MnPd3Ni12 (space group P4/mmm, tetragonal) by HSE06 (remark: another spin order may be lower) => total spin moment 14.92 μB/formula unit
Fe2VSe4 (space group C2/m, monoclinic) by r2SCAN => total spin moment 0.00 μB/formula unit
PbThI6 (space group P-31c) by r²SCAN+rVV10 => total spin moment 0.00 μB/formula unit
HfVSe2Te2 (space group Cm) by MS-PBEl (remark: another spin order may be lower) => total spin moment 1.35 μB/formula unit
CsAlH2 (space group Cmcm) by HSE06 => total spin moment 0.00 μB/formula unit
Sr3MoON3F (space group R3m) by r2SCAN => total spin moment 0.00 μB/formula unit
CuSi2 (space group Fm-3m, cubic) by r2SCAN => total spin moment 0.00 μB/formula unit
Mg2VI6 (space group P-31m, trigonal) by HSE06+D3 (remark: other calculations of this phase find no net moment) => total spin moment 3.00 μB/formula unit
Sr2MgReS6 (space group I4/m, tetragonal) by PBEsol => total spin moment 0.21 μB/formula unit
CoAu (space group P4/mmm) by PBE (remark: another spin order may be lower) => total spin moment 1.81 μB/formula unit
PtPb4 (space group P4/nbm, tetragonal) by r²SCAN+rVV10 => total spin moment 0.00 μB/formula unit
PdCuTi4 (space group P4/mmm, tetragonal) by PBE (remark: other calculations of this phase find no net moment) => total spin moment 1.66 μB/formula unit
Au3SbS3 (space group R3c, rhombohedral) by r2SCAN => total spin moment 0.00 μB/formula unit
Ba2Pt (space group Cmcm, orthorhombic) by PBE => total spin moment 0.00 μB/formula unit
PbS3O6 (space group C2) by PBE => total spin moment 0.00 μB/formula unit
Cs2InCrF6 (space group Fm-3m, cubic) by r²SCAN+U => total spin moment 0.00 μB/formula unit
Hg3Bi4Sb2 (space group P-1, triclinic) by r²SCAN+rVV10 => total spin moment 0.00 μB/formula unit
NaCl-type GaN by r²SCANh => total spin moment 0.00 μB/formula unit
CsSbS2 (space group Cm, monoclinic) by r²SCAN+rVV10 => total spin moment 0.00 μB/formula unit
SrPd4B (space group Pnma) by r2SCAN => total spin moment 0.00 μB/formula unit
Sb3AsTe3 (space group R3m, rhombohedral) by r2SCAN => total spin moment 0.00 μB/formula unit
MnFe3B4 (space group Cm, monoclinic) by r2SCAN (remark: another spin order may be lower) => total spin moment 8.22 μB/formula unit
La3In2Ga3O12 (space group Ia-3d, cubic) by r2SCAN => total spin moment 0.00 μB/formula unit
ScPt2Ni (space group I4/mmm) by HSE06 => total spin moment 1.19 μB/formula unit